At the DFT (r2SCAN) level, a (010)-oriented surface of CdGeAsP [Cc, monoclinic] (outermost layer P, subsurface Ge) shows a tensile surface stress averaged over directions of 0.8 N/m.
At the DFT (r2SCAN) level, the (112) surface of CdSiAs2 [P-4m2] (ending in As over CdSi) shows a tensile surface stress averaged over directions of 0.7 N/m.